Calculated properties

| Formula | Space group | Theory | Calculated band gap E$_{g}$ [eV] | lab value |
|---|---|---|---|---|
| GaTaCl$_{6}$ | R$\bar{3}$ | HSE06 | 2.47 | - |
| Au2InAlTe4 | I-4 | HSE06 | 0.63 | - |
| ordered Cs$_{0.6}$Rb$_{0.4}$H | C2/m | HSE06 | 3.26 | - |
| Ga$_{5}$Bi | Cmmm | r2SCAN | 0.00 | - |
| Cd8S7Se | P3m1 | PBEsol | 0.69 | - |
| La$_{4}$SnGeN | Cmcm | r2SCAN | 0.00 | - |
| ordered Mg$_{0.5}$Zn$_{0.5}$O | P$\bar{4}$m2 | rMGGAC | 2.66 | Mg0.5Zn0.5O (alloy): band gap 4.5 eV (film, metastable solid solution) |
| ordered Sr$_{0.5}$Ca$_{0.5}$Ag | P4/mmm | HSEsol | 0.00 | - |